Calculated properties

Task: estimate the HSE06, with r2SCAN's spin-orbit correction result for HfSi2O6 (C2/c) (wavelength: 248, thickness: 2000, diameter: 80, bias: 5, gap: HSE06, bands: semilocal, hole mobility: 29) (remark: with an input set by hand).
Answer: calculated photodiode Eg 7.42 eV

Q: What does HSE06, with r2SCAN's spin-orbit correction give for BaCeN2 (P6_3/mmc)?
A: The calculated photodiode Eg is 1.51 eV.